Computed values

Task: estimate the r2SCAN result for Sr2Zn2Ga (C2/c).
Answer: per-atom electron population of the occupied Zn(3d) states 10, E_F-referenced center of mass of the occupied Zn 3d partial DOS -7.36 eV, per-atom electron population of the occupied Ga(4s) states 1.7, E_F-referenced center of mass of the occupied Ga 4s partial DOS -5.98 eV, per-atom electron population of the occupied Ga(4p) states 3.6 and E_F-referenced center of mass of the occupied Ga 4p partial DOS -1.79 eV

Q: What does r2SCAN give for C14 HfAl2 (P63/mmc)?
A: The per-atom electron population of the occupied Hf(5d) states is 3.2, the E_F-referenced center of mass of the occupied Hf 5d partial DOS is -1.99 eV, the per-atom electron population of the occupied Al(3p) states is 2.3 and the E_F-referenced center of mass of the occupied Al 3p partial DOS is -4.03 eV.